r²SCAN predicts that Li₂CN₂ in I4/mmm (at 600 kelvin) has a frequency below which heat is carried (50%) of 114 cm-1.